DFT results

crystal, space group, theory, result
In₂Ga₂NSb₃, Pmm2, PET-OMat-S (machine-learned potential), unit cell volume 217.8 Å³; number of formula units Z 1; volume per atom 27.22 Å³
ZnFe₂GeN₄, Pc, r2SCAN, unit cell volume 899.2 Å³; number of formula units Z 10; volume per atom 11.24 Å³
Ta₂CoSi₂, P4/mbm, r2SCAN, unit cell volume 140.3 Å³; number of atoms in the cell 10
VSnPtS₆, P3m1, r2SCAN+rVV10, unit cell volume (Z = 1) 179.1 Å³
Sr₃Ag₂Zn₄Ga₆, I4/mmm, r2SCAN, unit cell volume 619.8 Å³; number of formula units Z 2
MnFe₃Ni₆, P2₁/m, MEAM (force field), unit cell volume (Z = 2) 228.8 Å³; volume per atom 11.44 Å³
BaCdF4, Cmc21, PBEsol, unit cell volume 407.5 Å³; number of atoms in the cell 24
tin oxalate, C2/c, rev-vdW-DF2, unit cell volume 378.3 Å³; number of formula units Z 4
WSnS₄, P3̄m1, r2SCAN+D3(BJ), unit cell volume (Z = 2) 241.6 Å³; volume per atom 20.13 Å³
inverse spinel dicadmium stannate, Imma, LDA, unit cell volume 383.0 Å³; number of atoms in the cell 28
IrRh₃Cu₃, P6₃/m, PBEsol, unit cell volume 179.4 Å³; number of atoms in the cell 14
Cd₃ZnTe₃S, Pmm2, HSE06, unit cell volume 247.3 Å³; number of formula units Z 1